Computed values

When Cs4Tc6Se13 in #15 is calculated with r2SCAN+rVV10, the distance to the convex hull is 0.0 meV atom⁻¹, the crystal binding energy relative to isolated atoms is 4.27 eV per atom and the density is 5.59 g/cm3.
When SrSiN2 in #14 (T/K = 300) is calculated with DFT-r2SCAN, the lattice contribution to the thermal conductivity parallel to a is 3.5 W/m-K, the lattice thermal conductivity along [010] is 4.3 W/m-K and the lattice thermal conductivity along the c axis is 5.3 W/m-K.
We ran DFT-HSE06 on a Cl-site vacancy (VCl) in SrHg2O2Cl2 in #14 (4e site (0.46, 0.6, 0.11)) (remark: further charges may be stable) and found that its (+/-) thermodynamic transition level above the valence band edge is 2.98 eV and its (+/-) thermodynamic transition level below the conduction band edge is 0.10 eV.
When cubic silicon diphosphide is calculated with DFT-r2SCAN, the elastic modulus c11 is 216 GPa, the elastic modulus c12 is 72.0 GPa and the elastic modulus c44 is 103 GPa.
When C8H16Cl5NbO2 in #2 is calculated with r2SCAN+rVV10, the mean Bader effective charge QB of Nb is 2.55 e, the mean Bader effective charge QB of H is 0.08 e, the mean Bader effective charge QB of C is 0.18 e, the mean Bader effective charge QB of O is -1.10 e and the mean Bader effective charge QB of Cl is -0.60 e.
We ran r2SCAN+rVV10 on NaI2 in #15 and found that its electric field gradient Vzz at Na is 0.51 ×10²¹ V/m², its quadrupole asymmetry parameter for sodium is 0.03, its size of the Na NMR quadrupolar coupling CQ is 1.29 MHz, its max. NQR freq. (Na) is 0.647 MHz, its electric field gradient Vzz at I is 65.8 ×10²¹ V/m² and its quadrupole asymmetry parameter for iodine is 0.05.
When La2NiPtC in P4/mmm is calculated with DFT-r2SCAN, the electric field gradient Vzz at La is -28.0 ×10²¹ V/m², the quadrupole asymmetry parameter for lanthanum is 0.29, the size of the La NMR quadrupolar coupling CQ is 139 MHz, the max. NQR freq. (La) is 29.6 MHz, the electric field gradient Vzz at Ni is -6.25 ×10²¹ V/m² and the quadrupole asymmetry parameter for nickel is 0.00.
When Ba3Se2S in #15 (T/K = 600) is calculated with r2SCAN+rVV10, the κ_lat is 2.4 W/m-K, the lattice contribution to thermal conductivity in the isotopically pure limit is 2.4 W/m-K, the κph with boundary scattering for 100 nm grains is 1.7 W/m-K, the lattice heat diffusivity is 2.0 mm²/s, the isochoric volumetric heat capacity is 1.18 MJ/(m³ K) and the heat-capacity-weighted phonon–phonon linewidth in per cent of frequency is 4.0.
We ran DFT-r2SCAN on the (211) surface of Sr6Al7O16 in I-43d (ending in half a plane of O over O and Sr) and found that its WF is 2.73 eV.
When ordered Mg0.5Hg0.5S in #160 is calculated with PET-OMAD-S+D3(BJ) (machine-learned potential), the elastic stiffness c44 is 12.76 GPa, the polycrystalline Poisson's ratio ν (Hill average) is 0.395, the longitudinal sound velocity vl (polycrystalline) is 3.927 km/s, the polycrystalline transverse sound velocity is 1.637 km/s and the Debye temperature from elastic constants is 193.4 K.
When BaNiAgP in #129 is calculated with DFT-r2SCAN, the bare plasma frequency ωpl is 4.19 eV, the root-mean-square Fermi velocity is 5.30 ×10⁵ m/s, the ρλ is 16.4 ×10⁻¹⁶ Ω m², the min. plasma freq. is 1.67 eV, the maximum plasma frequency is 4.99 eV and the resistivity × MFP along the best axis is 11.9 ×10⁻¹⁶ Ω m².
When substitutional Nb on the Sn site (NbSn) in MgSnSb2 in #122 (growth conditions giving the lowest defect formation energy) is calculated with r2SCAN+rVV10 with HSE06 band edges, the formation energy in the +1 charge state with the Fermi level at the valence band maximum is 2.23 eV, the formation energy in the 0 charge state with the Fermi level at the valence band maximum is 2.41 eV, the formation energy in the -1 charge state with the Fermi level at the valence band maximum is 3.11 eV and the formation energy in the -2 charge state with the Fermi level at the valence band maximum is 4.59 eV.
We ran DFT-r2SCAN on Y4Sc2C3S3 in #15 and found that its elastic modulus c44 is 72.2 GPa, its elastic modulus c55 is 72.8 GPa, its elastic modulus c66 is 80.0 GPa, its elastic modulus c15 is -0.3 GPa, its elastic modulus c25 is -0.2 GPa and its elastic modulus c35 is 0.4 GPa.
We ran DFT-HSE06 on BaLaAuS3 in #63 (keeping the BaLaAgS3 lattice) and found that its calculated Eg (direct) is 2.694 eV.
We ran MACE-MPA-0 (machine-learned potential) on Ta2Fe2Ir3Rh in #69 and found that its lowest zone-centre optic mode frequency (negative when imaginary) is 39.54 1/cm.
When Ti3Al5 in #47 is calculated with DFT-r2SCAN, the bare plasma frequency ωpl is 3.79 eV, the root-mean-square Fermi velocity is 4.10 ×10⁵ m/s, the ρλ is 15.3 ×10⁻¹⁶ Ω m², the min. plasma freq. is 3.45 eV, the maximum plasma frequency is 4.20 eV and the resistivity × MFP along the best axis is 13.3 ×10⁻¹⁶ Ω m².
We ran DFT-r2SCAN on MgRuSbO6 in #102 and found that its B/G ratio is 2.06, its speed of longitudinal sound waves is 7.38 km/s, its shear sound velocity is 4.00 km/s, its Debye sound velocity vD is 4.47 km/s, its Debye temperature (ΘD) is 598 K and its glass limit of κ_lat is 1.7 W/m-K.
When a neutral Ba-site vacancy (VBa) in BaAg5In in #62 (Ba-rich chemical potentials) is calculated with DFT-r2SCAN, the formation energy of the unrelaxed defect is 3.17 eV and the change in total magnetic moment is 0.0 μB.
We ran DFT-r2SCAN on BiScS2 in #166 and found that its volume-normalized absorption cross section of a small nanosphere in water (400–700 nm) is 15 μm²/μm³ and its volume-normalized absorption cross section of a small nanosphere in water (700–1350 nm) is 14 μm²/μm³.
When Al2Si2SO5 in Cm is calculated with LAK, the energy relative to the composition-weighted average of AlSiO3 and AlSiS3 in their P-31m forms is 78.69 meV atom⁻¹.
We ran DFT-r2SCAN on SrHf(BO3)2 in R-3 (at 300 K) and found that its size of cubic forces relative to harmonic forces in per cent for classical thermal motion is 14, its percentage of the inverse lifetime of heat-carrying phonons due to four-phonon collisions is 8 and its percent of lattice heat conduction due to interband phonon tunneling is 5.
When MgSe2O5 (magnesium diselenite) in #60 (T/K = 600) is calculated with DFT-r2SCAN, the phonon frequency at 50% of cumulative κ_lat (grain size 100 nm) is 59 1/cm and the phonon frequency at 90% of cumulative κ_lat (grain size 100 nm) is 279 1/cm.
We ran r2SCAN+rVV10 on monolayer h-BN on WSi2(110) and found that its unrelaxed separation energy per unit area is 0.364 J/m^2, its interlayer distance is 3.57 Å, its contact work function is 4.362 eV and its change in E_vac after adding the 2D layer is -0.539 eV.
We ran DFT-r2SCAN on Ba2Ag5Au12 in #166 and found that its DOS at EF is 0.22 per eV per atom.